DFT results

We ran anisotropic Eliashberg theory in PBEsol on ordered Hf0.25Ti0.75N [#221] and found that its Tc (aniso. Eliashberg) is 11.2 K.